{"formula": "Fe4Co3", "sg": "I4/mmm", "xc": "PBEsol+DMFT", "maximum PM-phase persistent d-shell moment [μ_B]": 2.389, "highest instantaneous on-site magnetic moment of the d electrons [μ_B]": 2.665}